Calculated properties

LaAuO2 [P63/mmc, #194] by DFT-HSE06 => calculated Eg (direct) 3.84 eV, calculated fundamental gap including spin–orbit effects 3.46 eV, calculated spin-orbit-corrected direct band-gap energy 3.48 eV
Pr3Cu3Sb4 [I-43d, #220] by DFT-HSE06 (remark: 4f levels left out) => calculated Eg (direct) 0.53 eV, calculated fundamental gap including spin–orbit effects 0.35 eV, calculated spin-orbit-corrected direct band-gap energy 0.46 eV
Cm2SiO4(CO3) [P-1] by DFT-r2SCAN => calculated Eg (direct) 4.36 eV
TlAsSe2 [P21/c, #14], on the r2SCAN+rVV10 structure by HISS => calculated Eg (direct) 1.62 eV
Fe2Si3 [P-4c2, #116] by DFT-HSE06 => calculated Eg (direct) 1.17 eV
CsAuSnSe3 [C2/m, #12] by DFT-HSE06 => calculated Eg (direct) 1.93 eV, calculated fundamental gap including spin–orbit effects 1.84 eV, calculated spin-orbit-corrected direct band-gap energy 1.89 eV
Tl2Cu2UTe4 [C2/m, #12] by DFT-HSE06 => calculated Eg (direct) 1.13 eV
KEuPS4 [Pnma, #62] by DFT-HSE06 => calculated Eg (direct) 2.24 eV
Ag3Se4Cl [R3m, #160] by HSEsol => calculated Eg (direct) 1.55 eV, calculated fundamental gap including spin–orbit effects 1.41 eV, mass density 5.32 g/cm^3, energy above the lowest-energy combination of other phases 22 meV per atom
Ag2Zn2TeO6 [C2/m, #12] by DFT-HSE06 => calculated Eg (direct) 2.27 eV, calculated fundamental gap including spin–orbit effects 2.12 eV, calculated spin-orbit-corrected direct band-gap energy 2.26 eV
HgBeSe2 [I-42d] by DFT-HSE06 => calculated Eg (direct) 1.90 eV, calculated fundamental gap including spin–orbit effects 1.80 eV
SnN2F4 [P-1, #2] by DFT-HSE06 => calculated Eg (direct) 6.52 eV, calculated fundamental gap including spin–orbit effects 6.03 eV, calculated spin-orbit-corrected direct band-gap energy 6.53 eV
pyrochlore Lu2Sn2O7 by DFT-HSE06 => calculated Eg (direct) 4.46 eV, calculated fundamental gap including spin–orbit effects 4.44 eV, mass density 8.50 g/cm^3, energy above the lowest-energy combination of other phases -21 meV per atom
NiTiSnSe3 [P21/m, #11] by DFT-HSE06 => calculated Eg (direct) 0.26 eV, calculated fundamental gap including spin–orbit effects 0.21 eV, calculated spin-orbit-corrected direct band-gap energy 0.25 eV
NaSr2TcH6 [Fm-3m, #225] by DFT-HSE06 => calculated Eg (direct) 2.77 eV, calculated fundamental gap including spin–orbit effects 2.73 eV
NbIBrCl2 [Immm, #71] by DFT-HSE06 => calculated Eg (direct) 1.96 eV, calculated fundamental gap including spin–orbit effects 1.86 eV, calculated spin-orbit-corrected direct band-gap energy 1.86 eV
MgAl2As2 [R-3m] by DFT-HSE06 => calculated Eg (direct) 1.97 eV
Eu2GeS4 [P21/m, #11] by DFT-HSE06 => calculated Eg (direct) 1.96 eV
CaGaO(BO3) [Ccc2, #37] by DFT-HSE06 => calculated Eg (direct) 5.93 eV, calculated fundamental gap including spin–orbit effects 5.86 eV
LaY7O12 [I212121] by GW (G₀W₀@r2SCAN) => calculated Eg (direct) 6.00 eV, VBM quasiparticle weight Z 0.77, renormalisation factor Z at the conduction-band minimum 0.84, calculated fundamental gap including spin–orbit effects 5.83 eV, calculated spin-orbit-corrected direct band-gap energy 5.99 eV
Si2PS4 [I-4, #82] by DFT-HSE06 => calculated Eg (direct) 3.70 eV, mass density 1.34 g/cm^3
Sr3SiO5 [P4/ncc] by DFT-HSE06 => calculated Eg (direct) 5.59 eV
C18H17BrO4 [P-1] by DFT-HSE06 => calculated Eg (direct) 2.89 eV, calculated fundamental gap including spin–orbit effects 2.81 eV
ordered Hg0.5Cd0.5At2 [P-4m2, #115] by DFT-HSE06 => calculated Eg (direct) 1.48 eV, calculated fundamental gap including spin–orbit effects 0.56 eV, calculated spin-orbit-corrected direct band-gap energy 0.56 eV
AgPb2Cu2V3O12 [I41/acd, #142] by r2SCAN+U => calculated Eg (direct) 1.24 eV
Mg3In2Cl8 [P63mc] by DFT-HSE06 => calculated Eg (direct) 4.07 eV
Pd2OF2 [I41/amd, #141] by DFT-HSE06 => calculated Eg (direct) 2.92 eV, calculated fundamental gap including spin–orbit effects 2.90 eV
Ca5SnSe6 [C2/m, #12] by DFT-HSE06 => calculated Eg (direct) 2.89 eV, calculated fundamental gap including spin–orbit effects 2.53 eV, calculated spin-orbit-corrected direct band-gap energy 2.87 eV
CuMnInTe3 [Cm, #8] by r2SCAN+rVV10 => calculated Eg (direct) 1.03 eV, calculated fundamental gap including spin–orbit effects 0.91 eV
Ga2Te3 [Cc] by r2SCAN+rVV10 => calculated Eg (direct) 1.10 eV, calculated fundamental gap including spin–orbit effects 0.78 eV; vs experiment: Ga2Te3 (F-43m): band gap = 1.3 eV
beta-MnO2 [P42/mnm] by r2SCAN+U => calculated Eg (direct) 0.72 eV; vs experiment: band gap = 0.26 eV (β)
Au2O3 [Fdd2, #43] by DFT-HSE06 => calculated Eg (direct) 2.80 eV